Simulation summary

PBE+U predicts that the strontium silver manganese fluoride SrAgMnF6 [#15] (remark: another spin order may be lower) has a magnetic moment of 4.00 μB per formula unit.

r²SCAN predicts that intermetallic V5MoAl2 [#139] has a magnetic moment of 0.00 μB per formula unit.